Computed values

Crystal, Symmetry, Method, Remark, Result
AlBAs₂, P3m1, rVV10, -, volume of the unit cell (8 atoms) 144.9 Å³; volume per atom 18.11 Å³
CuIn₂Co, P4/mmm, DFT (PBEsol), not the ground state, conventional cell volume 61.80 Å³; number of formula units Z 1; volume per atom 15.45 Å³
FeCoS₂, I4̄2d, r2SCAN meta-GGA, -, cell volume V (Z = 4) 292.2 Å³; volume per atom 18.26 Å³
PtMo₂Ti, F4̄3m, MACE-MPA-0 (machine-learned potential), -, volume of the unit cell (Z = 4) 250.0 Å³; volume per atom 15.63 Å³
P₄S₁₂, P1, r²SCAN+D4, -, unit-cell volume 479.4 Å³; number of atoms in the cell 16; volume per atom 29.96 Å³
Sr2Ni2In3Sn3, C2, MACE-MPA-0 (machine-learned potential), -, volume of the unit cell (Z = 2) 503.5 Å³; volume per atom 25.17 Å³
Mg2HgZn2Te5, I-4m2, PET-MAD-S 1.6 (machine-learned potential), -, unit cell volume 637.3 Å³; number of formula units Z 2; volume per atom 31.86 Å³
Al₆N₂P₃As, P3m1, DFT-LDA, -, unit cell volume 202.5 Å³; number of atoms in the cell 12
CaCuF4, I4/mcm, r²SCAN+U, -, unit cell volume 298.6 Å³; number of atoms in the cell 24; volume per atom 12.44 Å³
MoTaN₂, P3̄m1, PET-OMat-S (machine-learned potential), -, cell volume V (4 atoms) 41.86 Å³; volume per atom 10.46 Å³
Zn₅AlY₄, Amm2, DFT (PBEsol), -, conventional cell volume 415.6 Å³; number of formula units Z 2; volume per atom 20.78 Å³
HfCs₂Br₂Cl₃I, Fmm2, PET-OMat-S+D3(BJ) (machine-learned potential), -, unit cell volume 1281 Å³; number of formula units Z 4
CdO, Fm-3m, SevenNet-l3i5 (machine-learned potential), -, cell volume V 109.7 Å³; number of atoms in the cell 8; volume per atom 13.71 Å³
Al₂Co₈MoTa, P3m1, HSE06 hybrid DFT, doubtful, unit cell volume 156.2 Å³; number of formula units Z 1
ordered In₀.₅Al₀.₅P, I4̄2d, HSEsol, -, unit-cell volume 359.0 Å³; number of atoms in the cell 16; volume per atom 22.44 Å³
ZrGeSi₂O₈, R3m, DFT (PBE), -, "cell volume (hexagonal axes, 36 atoms) 768.7 Å³"
CrLiPO₄, I4̄, DFT (PBEsol), -, volume of the conventional unit cell 164.7 Å³; number of formula units Z 2
Zn₃CdSe₂Te₂, P3m1, Stillinger-Weber (force field), -, unit cell volume (8 atoms) 213.3 Å³
NiPdLaSb₂, P4/nmm, r2SCAN meta-GGA, -, unit-cell volume (10 atoms) 214.2 Å³
Sr4GeSi3, Pmm2, DFT (PBEsol), -, unit cell volume 216.2 Å³; number of formula units Z 1
TlLi₂AsS₄, I4̄2m, DFT (PBEsol), -, volume of the unit cell 346.5 Å³; number of formula units Z 2
Zn₈Mn₄Gd, I4/mmm, PBE+U, -, volume of the unit cell (Z = 2) 409.8 Å³
wurtzite aluminium antimonide, P6₃mc, DFT (PBEsol), -, unit cell volume 116.6 Å³; number of atoms in the cell 4
In5SbAs4, R3m, r2SCAN meta-GGA, -, unit cell volume (hexagonal axes) 894.1 Å³; number of formula units Z 3